Computed values

[PBEsol] Pr₂NBi (space group P4/nmm): cell volume (8 atoms) = 193.8 Å³
[r²SCAN+D3(BJ)] Sc₂S₃ (scandium(III) sulfide) (space group Fddd): cell volume (Z = 16) = 1673 Å³
[GFN1-xTB (tight binding)] BN (boron nitride) (space group P6̄m2): cell volume = 37.04 Å³, number of formula units Z = 2
[PBE+D3(BJ)] W₂Se₃S (space group Cm): cell volume = 461.2 Å³, number of formula units Z = 4
[HSE06] Zn₂GeCl₆ (space group Pna2₁): cell volume (Z = 4) = 1213 Å³
[PBEsol] VNi₈ (space group I4/mmm): cell volume = 189.0 Å³, number of formula units Z = 2, volume per atom = 10.50 Å³
[MACE-MPA-0 (machine-learned potential)] Cd₆S₅Se (space group P3̄m1): cell volume = 255.9 Å³, number of atoms in the cell = 12
[SOGGA11] AlBN2 (space group R3m): cell volume (hexagonal axes) = 96.50 Å³, number of formula units Z = 3